Simulation summary

## TaZnAl (Amm2)
DFT (r2SCAN) results
DOS at E_F: 0.18 per eV per atom

## Y6GaTe5 (C2/m)
r2SCAN+rVV10 results
Drude plasma frequency: 3.62 eV
root-mean-square Fermi velocity: 5.87 ×10⁵ m/s
interconnect figure of merit ρλ: 22.8 ×10⁻¹⁶ Ω m²
ω_p,min: 3.51 eV
maximum plasma frequency: 3.77 eV
product of resistivity and electron mean free path along the most favourable axis: 20.4 ×10⁻¹⁶ Ω m²